1. Ge4SSeSn4Te6 (No. 2): N12 cell volume 438.3 Å³, number of formula units Z 1, volume per atom 27.39 Å³
2. CaZn2As2 (P-3m1): PET-OMAD-S (machine-learned potential) cell volume (5 atoms) 101.8 Å³
3. CsNbTe4Tl2 (No. 121): DFT-r2SCAN cell volume (16 atoms) 651.3 Å³
4. RbLi2Bi (Pmmn): WC cell volume (Z = 2) 246.6 Å³
5. Mo3Rh (No. 223): DFT-r2SCAN cell volume (Z = 2) 122.2 Å³
6. CuAu-type NiPt: DFT-r2SCAN cell volume (Z = 1) 26.22 Å³, volume per atom 13.11 Å³
7. Al2O4Sn (No. 63): DFT (LDA) cell volume 286.5 Å³, number of atoms in the cell 28, volume per atom 10.23 Å³
8. ordered Ga0.25In0.75N (No. 31): DFT-PBEsol cell volume (16 atoms) 229.3 Å³